1. Li$_{2}$EuGeS$_{4}$ in I$\bar{4}$2m: BLYP cell volume V (Z = 2) 354.1 Å³, volume per atom 22.13 Å³
2. silver thioaluminate in P4$_{2}$/m: r²SCAN+D3(BJ) cell volume V 205.4 Å³, number of atoms in the cell 8
3. KYSe$_{2}$ in R3m: SG4 cell volume V (hexagonal axes, Z = 3) 341.0 Å³
4. HfV$_{2}$NiSi$_{4}$ in Pm: MACE-MPA-0 (machine-learned potential) cell volume V 109.6 Å³, number of atoms in the cell 8
5. TaZn12 in I4/mmm: DFT (r2SCAN) cell volume V (26 atoms) 367.6 Å³
6. Sr4MgTe5 in I4/mmm: hybrid DFT (HSE06) cell volume V (Z = 2) 710.3 Å³
7. AcO in P-3m1: r²SCAN+rVV10 cell volume V (Z = 8) 381.6 Å³
8. Sr$_{2}$PdPt$_{4}$Si$_{3}$ in P$\bar{4}$m2: DFT (r2SCAN) cell volume V (10 atoms) 187.7 Å³, volume per atom 18.77 Å³